Calculations on orthorhombic Cs2BiWO4(PO4) (Ibca) with r2SCAN meta-GGA yield a ΔE_f of -2.26 eV/atom.
With r²SCAN+rVV10, we obtain for orthorhombic C10H10N4 (P21212) a ΔE_f of 0.00 eV/atom.
Calculations on cubic MnNiCuZn (F-43m) with r2SCAN meta-GGA yield a ΔE_f of -0.15 eV/atom.
Calculations on monoclinic Cs3ErF6 (C2/m) with r2SCAN meta-GGA yield a ΔE_f of -3.59 eV/atom.
Calculations on monoclinic Sc8Ga2Sn (C2/m) with r2SCAN meta-GGA yield a ΔE_f of -0.42 eV/atom.
With r2SCAN meta-GGA, we obtain for orthorhombic ZrMo2N4 (Pnnm) (non-spin-polarized) a ΔE_f of -1.07 eV/atom.
With HSE06 hybrid DFT, we obtain for orthorhombic CaY2O4 (Pnma) a ΔE_f of -3.44 eV/atom.
Calculations on monoclinic In2GaAlP3Bi (Cm) with OFR2 yield a ΔE_f of -0.24 eV/atom.